Calculated properties

[r2SCAN+U] NiGa2MoO6 (space group C2/c, No. 15): max. atomic-sphere spin moment m_s = 1.70 μB
[r²SCAN] ScMn3Si2 (space group P6/mmm, No. 191): max. atomic-sphere spin moment m_s = 2.92 μB
[AM05] MnFe2Al3 (space group P4/mmm): formation energy = -0.33 eV atom⁻¹
[r2SCAN+U+rVV10 shifted to the HSE06 gap] RbTl2VCl6 (space group R-3, No. 148): n(0) = 1.85, high-frequency dielectric constant = 3.41, RI at 589 nm = 1.89, zero-frequency electronic birefringence Δn(0) = 0.014, birefringence value (Δn) at λ = 589 nm = 0.022, Abbe coefficient = 24
[r²SCAN] 62SiO2–31MgO–7TiO2 glass (mol%) (remark: a learned potential made the glass): formation energy = -2.924 eV atom⁻¹
[r²SCAN] Y3Au2In3 (space group P-62m, No. 189): density of states at the Fermi level = 0.44 per eV per atom
[r2SCAN+rVV10] KGa3Ge (space group I4mm, No. 107), (1 0 2) surface: surface energy per unit area = 0.74 J/m²
[r²SCAN] Ca2Cu15Zn2 (space group R-3m, No. 166): colour parameter L* = 85, colour parameter a* = 5, b* (CIELAB color) = 3, C* (CIELAB color) = 6
[r²SCAN] RhPt4 (space group R-3m, No. 166): Curie-Weiss temperature θ_CW = 637 K
[r2SCAN+U+rVV10 shifted to the HSE06 gap] O1-nickel dioxide (space group P-3m1, No. 164): calculated energy difference ΔE (absorption onset minus band gap) = 0.24 eV, photon energy at which the direct absorption coefficient reaches 10 μm⁻¹ = 2.91 eV, 589 nm absorption coefficient due to k-conserving transitions = 0.00 per μm, η_max of an ideal 0.5 μm thick solar cell (direct transitions only) = 7.4 %
[r²SCAN] SrBON (space group P21/c, No. 14): wavenumber ν̃ of the most intense IR line = 1246 cm⁻¹, integrated IR intensity (strongest peak) = 633 km/mol, summed IR intensity ΣI_IR = 3278 km/mol, highest polar LO phonon frequency = 1345 cm⁻¹
[r2SCAN+rVV10] C24H16Cu2FeI4N8 (space group P-1, No. 2): single-crystal elastic constant C44 = 11.9 GPa, single-crystal elastic constant C55 = 6.9 GPa, single-crystal elastic constant C66 = 4.8 GPa, single-crystal elastic constant C14 = 7.7 GPa, single-crystal elastic constant C15 = -1.9 GPa, single-crystal elastic constant C16 = -2.8 GPa